Computed values

According to r2SCAN+rVV10, CuAlP2Se6 (space group R3, #146) has an electron density of states mass of 0.34 m_e, an effective density of conduction states at 300 K of 4.9e+18 per cm³, a distance to the next conduction band of 0.83 eV, a hole mass of 1.1 m_e, a hole density of states mass of 6.0 m_e and an effective density of valence states at 300 K of 3.7e+20 per cm³.

At the r2SCAN+rVV10 level, RbCuAuCl6 (space group P1, #1) shows an electron density of states mass of 8.3 m_e, an effective density of conduction states at 300 K of 6e+20 per cm³, a distance to the next conduction band of its spin of 0.31 eV, a distance to the conduction bottom of the other spin of 0.33 eV, a hole mass of 16 m_e and a hole density of states mass of 9.9 m_e.

According to DFT (r2SCAN), Cs2Pu3RuO12 (space group C2/m, #12) has an electron density of states mass of 1.4 m_e, an effective density of conduction states at 300 K of 4e+19 per cm³, a distance to the next conduction band of its spin of 0.12 eV, a distance to the conduction bottom of the other spin of 0.16 eV, a hole mass of 4.1 m_e and a hole density of states mass of 3.6 m_e.

According to r2SCAN+rVV10, KPSeS2 (space group Immm) has an electron density of states mass of 1.7 m_e, an effective density of conduction states at 300 K of 5.8e+19 per cm³, a distance to the next conduction band of 0.60 eV, a hole mass of 1.1 m_e, a hole density of states mass of 2.9 m_e and an effective density of valence states at 300 K of 1.2e+20 per cm³.

At the DFT (r2SCAN) level, RbIn(PO4)(OH) (space group P43212, #96) shows an electron density of states mass of 0.45 m_e, an effective density of conduction states at 300 K of 7.7e+18 per cm³, a distance to the next conduction band of 1.27 eV, a hole mass of 26 m_e, a hole density of states mass of 16 m_e and an effective density of valence states at 300 K of 1.6e+21 per cm³.

At the DFT (r2SCAN) level, Ba5Re3O15Br (space group P63cm, #185) shows an electron density of states mass of 19 m_e, an effective density of conduction states at 300 K of 2.1e+21 per cm³, a distance to the next conduction band of 0.00 eV, a hole mass of 17 m_e, a hole density of states mass of 13 m_e and an effective density of valence states at 300 K of 1.2e+21 per cm³.

At the DFT (r2SCAN) level, La2SiO5 (space group C2/c, #15) shows an electron density of states mass of 1.1 m_e, an effective density of conduction states at 300 K of 2.9e+19 per cm³, a distance to the next conduction band of 0.04 eV, a hole mass of 5.8 m_e, a hole density of states mass of 6.4 m_e and an effective density of valence states at 300 K of 4.1e+20 per cm³.

According to r2SCAN+rVV10, C4H22Cl3O10Pr (space group P-1, #2) has an electron density of states mass of 0.67 m_e, an effective density of conduction states at 300 K of 1.4e+19 per cm³, a distance to the next conduction band of 0.89 eV, a hole mass of 8.4 m_e, a hole density of states mass of 7.5 m_e and an effective density of valence states at 300 K of 5.1e+20 per cm³.

At the DFT (r2SCAN) level, CaPbGa4O8 (space group Imm2) shows an electron density of states mass of 1.9 m_e, an effective density of conduction states at 300 K of 6.6e+19 per cm³, a distance to the next conduction band of 0.98 eV, a hole mass of 2.4 m_e, a hole density of states mass of 3.4 m_e and an effective density of valence states at 300 K of 1.6e+20 per cm³.

According to DFT (r2SCAN), ZnSc2F8 (space group C2/m, #12) has an electron density of states mass of 5.2 m_e, an effective density of conduction states at 300 K of 2.9e+20 per cm³, a distance to the next conduction band of 0.22 eV, a hole mass of 5.8 m_e, a hole density of states mass of 9.2 m_e and an effective density of valence states at 300 K of 7e+20 per cm³.

At the r2SCAN+rVV10 level, RbNa3Pa4S12 (space group Im-3) shows an electron density of states mass of 16 m_e, an effective density of conduction states at 300 K of 1.7e+21 per cm³, a distance to the next conduction band of 0.00 eV, a hole mass of 3.5 m_e, a hole density of states mass of 12 m_e and an effective density of valence states at 300 K of 1.1e+21 per cm³.

At the DFT (r2SCAN) level, Li4RuSiO6 (space group C2, #5) shows an electron density of states mass of 5.8 m_e, an effective density of conduction states at 300 K of 3.5e+20 per cm³, a distance to the next conduction band of its spin of 0.10 eV, a distance to the conduction bottom of the other spin of 2.25 eV, a hole mass of 4.2 m_e and a hole density of states mass of 3.7 m_e.

According to DFT (r2SCAN), CaMg2Ti2O7 (space group Imm2, #44) has an electron density of states mass of 3.6 m_e, an effective density of conduction states at 300 K of 1.7e+20 per cm³, a distance to the next conduction band of 0.51 eV, a hole mass of 1.8 m_e, a hole density of states mass of 5.0 m_e and an effective density of valence states at 300 K of 2.8e+20 per cm³.

At the r2SCAN+U+rVV10 level, WOCl3 (space group P42/mnm, #136) shows an electron density of states mass of 4.6 m_e, an effective density of conduction states at 300 K of 2.5e+20 per cm³, a distance to the next conduction band of its spin of 0.35 eV, a hole mass of 19 m_e, a hole density of states mass of 11 m_e and an effective density of valence states at 300 K of 8.8e+20 per cm³.

According to r2SCAN+rVV10, LiGaZrCl6 (space group P-31c) has an electron density of states mass of 3.0 m_e, an effective density of conduction states at 300 K of 1.3e+20 per cm³, a distance to the next conduction band of 0.11 eV, a hole mass of 0.81 m_e, a hole density of states mass of 0.78 m_e and an effective density of valence states at 300 K of 1.7e+19 per cm³.

At the r2SCAN+rVV10 level, Na2ScPuSe4 (space group P2/m, #10) shows an electron density of states mass of 10 m_e, an effective density of conduction states at 300 K of 8.3e+20 per cm³, a distance to the next conduction band of its spin of 0.10 eV, a distance to the conduction bottom of the other spin of 0.39 eV, a hole mass of 0.57 m_e and a hole density of states mass of 0.69 m_e.

At the r2SCAN+rVV10 level, K3Bi3TiS8 (space group R-3m, #166) shows an electron density of states mass of 8.0 m_e, an effective density of conduction states at 300 K of 5.7e+20 per cm³, a distance to the next conduction band of 0.01 eV, a hole mass of 0.80 m_e, a hole density of states mass of 8.2 m_e and an effective density of valence states at 300 K of 5.9e+20 per cm³.

According to r2SCAN+rVV10, K3Dy2BiTe6 (space group C2/m) has an electron density of states mass of 1.7 m_e, an effective density of conduction states at 300 K of 5.4e+19 per cm³, a distance to the next conduction band of 0.10 eV, a hole mass of 1.8 m_e, a hole density of states mass of 3.6 m_e and an effective density of valence states at 300 K of 1.7e+20 per cm³.

At the DFT (r2SCAN) level, Na2SrP4O12 (space group P4/nbm) shows an electron density of states mass of 0.51 m_e, an effective density of conduction states at 300 K of 9.1e+18 per cm³, a distance to the next conduction band of 1.45 eV, a hole mass of 2.6 m_e, a hole density of states mass of 2.3 m_e and an effective density of valence states at 300 K of 8.7e+19 per cm³.

At the DFT (r2SCAN) level, CuMgAs2O7 (space group P21/c) shows an electron density of states mass of 18 m_e, an effective density of conduction states at 300 K of 1.9e+21 per cm³, a distance to the next conduction band of its spin of 0.00 eV, a hole density of states mass of 19 m_e, an effective density of valence states at 300 K of 2.1e+21 per cm³ and a distance to the next valence band of its spin of 0.00 eV.

According to r2SCAN+rVV10, C3H10N10O (space group P-1, #2) has an electron density of states mass of 4.3 m_e, an effective density of conduction states at 300 K of 2.2e+20 per cm³, a distance to the next conduction band of 0.00 eV, a hole mass of 15 m_e, a hole density of states mass of 7.9 m_e and an effective density of valence states at 300 K of 5.5e+20 per cm³.

At the r2SCAN+rVV10 level, Ba5As2O2 (space group Ima2) shows an electron density of states mass of 0.34 m_e, an effective density of conduction states at 300 K of 5.1e+18 per cm³, a distance to the next conduction band of 0.16 eV, a hole mass of 1.2 m_e, a hole density of states mass of 3.5 m_e and an effective density of valence states at 300 K of 1.7e+20 per cm³.

At the DFT (r2SCAN) level, CsNp3O9 (space group P6/mmm, #191) shows an electron density of states mass of 4.5 m_e, an effective density of conduction states at 300 K of 2.4e+20 per cm³, a distance to the next conduction band of its spin of 0.01 eV, a hole mass of 19 m_e, a hole density of states mass of 9.7 m_e and an effective density of valence states at 300 K of 7.5e+20 per cm³.

According to r2SCAN+rVV10, BaAgPuSe3 (space group Cmcm) has an electron density of states mass of 5.4 m_e, an effective density of conduction states at 300 K of 3.2e+20 per cm³, a distance to the next conduction band of its spin of 0.00 eV, a distance to the conduction bottom of the other spin of 0.78 eV, a hole mass of 0.89 m_e and a hole density of states mass of 0.60 m_e.

At the r2SCAN+U level, CeMoO4Br (space group Pc, #7) shows an electron density of states mass of 6.9 m_e, an effective density of conduction states at 300 K of 4.5e+20 per cm³, a distance to the next conduction band of its spin of 0.01 eV, a distance to the conduction bottom of the other spin of 0.00 eV, a hole density of states mass of 17 m_e and an effective density of valence states at 300 K of 1.7e+21 per cm³.

According to r2SCAN+U, CuCoP2O7 (space group P1, #1) has an electron density of states mass of 13 m_e, an effective density of conduction states at 300 K of 1.1e+21 per cm³, a distance to the next conduction band of its spin of 2.34 eV, a hole mass of 7.3 m_e, a hole density of states mass of 9.5 m_e and an effective density of valence states at 300 K of 7.3e+20 per cm³.

According to r2SCAN+rVV10, Sr2ZnBiSb (space group Cmc21, #36) has an electron density of states mass of 0.28 m_e, an effective density of conduction states at 300 K of 3.8e+18 per cm³, a distance to the next conduction band of 0.54 eV, a hole mass of 0.33 m_e, a hole density of states mass of 0.42 m_e and an effective density of valence states at 300 K of 6.8e+18 per cm³.

According to DFT (r2SCAN), Pb2HgNpO6 (space group R3) has an electron density of states mass of 1.5 m_e, an effective density of conduction states at 300 K of 4.6e+19 per cm³, a distance to the next conduction band of its spin of 0.41 eV, a hole density of states mass of 23 m_e, an effective density of valence states at 300 K of 2.8e+21 per cm³ and a distance to the next valence band of its spin of 0.25 eV.

At the DFT (r2SCAN) level, Ag2CuZnF6 (space group P21/c, #14) shows an electron density of states mass of 20 m_e, an effective density of conduction states at 300 K of 2.2e+21 per cm³, a distance to the next conduction band of its spin of 0.00 eV, a hole mass of 4.3 m_e, a hole density of states mass of 4.8 m_e and an effective density of valence states at 300 K of 2.6e+20 per cm³.

According to r2SCAN+rVV10, TlAgUS3 (space group Cmcm, #63) has an electron density of states mass of 5.6 m_e, an effective density of conduction states at 300 K of 3.4e+20 per cm³, a distance to the next conduction band of its spin of 0.00 eV, a distance to the conduction bottom of the other spin of 0.64 eV, a hole mass of 3.0 m_e and a hole density of states mass of 2.0 m_e.

According to DFT (r2SCAN), Ca11Fe2N10 (space group Cm, #8) has an electron density of states mass of 2.5 m_e, an effective density of conduction states at 300 K of 1e+20 per cm³, a distance to the next conduction band of its spin of 0.17 eV, a distance to the conduction bottom of the other spin of 0.05 eV, a hole mass of 2.8 m_e and a hole density of states mass of 2.1 m_e.

At the DFT (r2SCAN) level, EuBiO2I (space group P21/m) shows an electron density of states mass of 2.3 m_e, an effective density of conduction states at 300 K of 9e+19 per cm³, a distance to the next conduction band of its spin of 0.31 eV, a distance to the conduction bottom of the other spin of 0.02 eV, a hole mass of 44 m_e and a hole density of states mass of 21 m_e.